DFT results

beta-hafnium molybdate, O self-interstitial | r2SCAN with HSE06 band edges | number of unpaired spins in charge state +2: 2 | number of unpaired spins in charge state 0: 0.00 | number of unpaired spins in charge state -2: 0.00
brownmillerite Sr$_{2}$ScGaO$_{5}$, Mg-for-Ga substitution | r2SCAN with HSE06 band edges (remark: further charges may be stable) | number of unpaired spins in charge state 0: 1 | number of unpaired spins in charge state -1: 0.00
Al1 Fe1 Rh1 Ti1 (F$\bar{4}$3m), Ti-site vacancy | r2SCAN with HSE06 band edges | number of unpaired spins in charge state +1: 3 | number of unpaired spins in charge state 0: 0.00 | number of unpaired spins in charge state -2: 0.00
Nb2 S9 (P$\bar{1}$), Cl-for-S substitution, 2i site at (0.4, 0.09, 0.21) | r2SCAN+rVV10 with HSE06 band edges | number of unpaired spins in charge state 0: 1 | number of unpaired spins in charge state -1: 0.00
cubic indium(III) oxide, Co-for-In substitution, site at 0 0 0, multiplicity 8, Wyckoff letter a | r2SCAN with HSE06 band edges (remark: further charges may be stable) | number of unpaired spins in charge state +2: 2 | number of unpaired spins in charge state +1: 1 | number of unpaired spins in charge state 0: 0.00
Sr6SnO8 (Fm-3m), Sr on Sn's site | r2SCAN with HSE06 band edges | number of unpaired spins in charge state 0: 2 | number of unpaired spins in charge state -1: 1 | number of unpaired spins in charge state -2: 0.00
Mo2 S3 Se1 (P$\bar{6}$m2), Se-site vacancy | r2SCAN+rVV10 with HSE06 band edges | number of unpaired spins in charge state 0: 0.00 | number of unpaired spins in charge state -1: 1 | number of unpaired spins in charge state -2: 0.00
As4 Ga4 Hg1 Se1 (R3m), As-on-Se antisite defect | r2SCAN+rVV10 with HSE06 band edges | number of unpaired spins in charge state 0: 1 | number of unpaired spins in charge state -1: 0.00
magnesium silicon phosphide (Pna2$_{1}$), Si-site vacancy | r2SCAN with HSE06 band edges (remark: further charges may be stable) | number of unpaired spins in charge state +2: 0.00 | number of unpaired spins in charge state +1: 1 | number of unpaired spins in charge state 0: 0.00 | number of unpaired spins in charge state -3: 1 | number of unpaired spins in charge state -4: 0.00
Li1 O5 Te1 V1 (P2$_{1}$2$_{1}$2$_{1}$), vanadium-site vacancy | r2SCAN with HSE06 band edges | number of unpaired spins in charge state +1: 0.00 | number of unpaired spins in charge state 0: 1 | number of unpaired spins in charge state -1: 2 | number of unpaired spins in charge state -3: 0.00 | number of unpaired spins in charge state -5: 0.00
Ge1 N4 Si1 Zn2 (P2$_{1}$), Zn-site vacancy, site at 0.08 0 0.37, multiplicity 2, Wyckoff letter a | r2SCAN with HSE06 band edges (remark: further charges may be stable) | number of unpaired spins in charge state -1: 1 | number of unpaired spins in charge state -2: 0.00
Cd3 Se1 Te2 (Cc), Te-on-Cd antisite defect, site at 0.0 0.24 0.52, multiplicity 4, Wyckoff letter a | r2SCAN+rVV10 with HSE06 band edges | number of unpaired spins in charge state +2: 0.00 | number of unpaired spins in charge state +1: 1 | number of unpaired spins in charge state 0: 0.00 | number of unpaired spins in charge state -1: 1 | number of unpaired spins in charge state -2: 0.00
parawollastonite (CaSiO3) (P21/c), interstitial Ca | r2SCAN with HSE06 band edges (remark: further charges may be stable) | number of unpaired spins in charge state +2: 0.00 | number of unpaired spins in charge state +1: 1 | number of unpaired spins in charge state 0: 0.00
Mg2NbN3 (C2/c), Mg on Nb's site | r2SCAN with HSE06 band edges | number of unpaired spins in charge state -2: 1 | number of unpaired spins in charge state -3: 0.00
tungsten(VI) oxide (P2$_{1}$/c), Ni interstitial | r2SCAN with HSE06 band edges | number of unpaired spins in charge state +4: 0.00 | number of unpaired spins in charge state +3: 1 | number of unpaired spins in charge state +2: 2 | number of unpaired spins in charge state +1: 1 | number of unpaired spins in charge state 0: 2
perovskite calcium tin oxide, Li-for-Ca substitution | r2SCAN with HSE06 band edges | number of unpaired spins in charge state +2: 1 | number of unpaired spins in charge state +1: 0.00 | number of unpaired spins in charge state 0: 1 | number of unpaired spins in charge state -1: 0.00